{"compound": "ScZnGa", "space_group": "No. 194", "method": "r2SCAN", "permittivity at 633 nm (ε1)": -0.29, "permittivity at 633 nm (ε2)": 14}
{"compound": "Eu5Nb4O15", "space_group": "No. 164", "method": "r2SCAN", "states at the Fermi level per eV per atom of its element (Eu 5d)": 0.011, "states at the Fermi level per eV per atom of its element (Eu 4f)": 1.92, "states at the Fermi level per eV per atom of its element (Nb 4d)": 0.051, "states at the Fermi level per eV per atom of its element (O 2p)": 0.010}
{"compound": "Na2V3Br8", "space_group": "No. 166", "method": "HSE06", "sizes of the largest moments within atomic spheres (V) [μB]": 2.59}
{"compound": "Cu5Al3", "space_group": "No. 65", "method": "r2SCAN", "resistivity times mean free path along worst axis [×10⁻¹⁶ Ω m²]": 13.6}
{"compound": "EuHfO3", "space_group": "No. 74", "method": "r2SCAN", "site moments (Eu) [μB]": 6.72}
{"compound": "NaAg2PO4", "space_group": "No. 121", "method": "r2SCAN", "energy above hull [meV/atom]": 32, "cohesive energy [eV/atom]": 4.28, "density [g/cm³]": 5.21}
{"compound": "LaPdAuZn", "space_group": "No. 160", "method": "PBEsol", "lowest optical phonon at the zone centre (negative if imaginary) [cm⁻¹]": 79.70}
{"compound": "SrYbH2Cl2", "space_group": "P4mm", "method": "r2SCAN", "computed least direct gap [eV]": 0.55, "computed band gap with spin-orbit coupling [eV]": 0.13}
{"compound": "C12H17NO3S", "space_group": "P-1", "method": "r2SCAN+rVV10", "elastic constant (C11) [GPa]": 31.8, "elastic constant (C12) [GPa]": 6.5, "elastic constant (C13) [GPa]": 6.9, "elastic constant (C22) [GPa]": 23.4, "elastic constant (C23) [GPa]": 9.0, "elastic constant (C33) [GPa]": 17.9}
{"compound": "sulfur trioxide", "space_group": "No. 14", "system": "temp. 300 K", "method": "r2SCAN+rVV10", "median speed (heat carriers along the best direction) [km/s]": 2.4}
{"compound": "ScHfPt", "space_group": "No. 62", "method": "r2SCAN", "unscreened plasma energy of free electrons [eV]": 2.39, "least unscreened plasma energy over polarisations [eV]": 2.10, "lowest plasmon [eV]": 13.83, "sunlight absorbed by an opaque piece [%]": 52, "daylight through a 10 nm film [%]": 29, "width of hyperbolic range [eV]": 0.00}
{"compound": "Ca2PtZn", "space_group": "No. 38", "method": "r2SCAN", "plasma frequency [eV]": 4.28, "rms Fermi velocity [×10⁵ m/s]": 5.78, "resistivity times mean free path [×10⁻¹⁶ Ω m²]": 16.7, "lowest plasma frequency [eV]": 3.46, "highest plasma frequency [eV]": 5.34, "resistivity times mean free path along best axis [×10⁻¹⁶ Ω m²]": 11.9}
{"compound": "TiFe2Pt3", "space_group": "No. 47", "method": "r2SCAN", "unscreened plasma energy of free electrons [eV]": 5.14, "least unscreened plasma energy over polarisations [eV]": 3.75, "lowest plasmon [eV]": 22.88, "sunlight absorbed by an opaque piece [%]": 39, "daylight through a 10 nm film [%]": 14, "width of hyperbolic range [eV]": 0.00}
{"compound": "a-Ge28Si30Te5Se37", "method": "r2SCAN+rVV10", "remark": "a learned potential made the glass", "density [g/cm³]": 4.079, "Young's modulus [GPa]": 41.051, "mean coordination": 3.140, "mean bond length [Å]": 2.408, "formation energy [eV/atom]": -0.101}
{"compound": "In8As7Sb", "space_group": "No. 115", "method": "r2SCAN", "volume [Å³ per atom]": 29.3}
{"compound": "AgAuCr2Se4", "space_group": "No. 187", "method": "r2SCAN and PBEsol+U", "static permittivity": 12.4}
{"compound": "CaY2S4", "space_group": "No. 62", "method": "r2SCAN", "remark": "without LO-TO splitting", "top optical phonon [cm⁻¹]": 340}
{"compound": "Ni(NH3)4(NO2)2", "space_group": "No. 12", "method": "r2SCAN+U+rVV10", "hole mass (along a) [m_e]": 2.7, "hole mass (along b) [m_e]": 7.6}
{"compound": "Li2FeScSi4O12", "space_group": "No. 5", "method": "r2SCAN+U, with HSE06's ε∞", "largest coupling of a longitudinal thickness vibration [%]": 0.2, "largest longitudinal piezoelectric voltage coefficient [mV m/N]": 13.6, "largest harvesting figure e31,f²/ε [GPa]": 0.2, "largest coupling of a shear thickness vibration [%]": 0.3}
{"compound": "L12 Ni3Fe", "system": "Be_Ni, site fraction 1/24", "method": "MS1", "remark": "doubtful", "net spin moment of the cell [μB]": 40.73}
{"compound": "dicesium hexachloroplutonate", "space_group": "No. 225", "method": "r2SCAN+U", "nearest neighbours (Pu–Cl) [Å]": 2.60, "nearest neighbours (Cs–Cl) [Å]": 3.78}
{"compound": "Sr3Ca2(PO4)3F", "space_group": "No. 1", "method": "r2SCAN", "volume [Å³ per atom]": 13.5}
{"compound": "CaZn3Al", "space_group": "No. 107", "method": "optB88-vdW", "energy of formation [eV per atom]": -0.28}
{"compound": "bismuth titanate", "space_group": "No. 9", "lab value": "Bi4Ti3O12 (phase not stated): density 7.85 g/cm³ (298 K, orthorhombic crystals)", "method": "r2SCAN", "shear modulus [GPa]": 48.6, "Young's modulus [GPa]": 122, "Poisson ratio": 0.25, "density [g/cm³]": 7.96, "hydrostatic bulk modulus [GPa]": 81.4, "universal anisotropy index": 0.76}